First-principles data

Q: What does HSE06 give for K3Pu2ZrS6 [C2/m]?
A: The computed bandgap Eg for a single spin orientation is 3.39 eV.

Task: estimate the HSE06 result for Eu5Mn2O12 [C2/m].
Answer: computed bandgap Eg for a single spin orientation 4.22 eV

Q: What does HSE06 give for Tl3MnSe4 [I-43m]?
A: The computed bandgap Eg for a single spin orientation is 2.44 eV.

Task: estimate the HSE06 result for V2Te3 [P2_1/m].
Answer: computed bandgap Eg for a single spin orientation 0.46 eV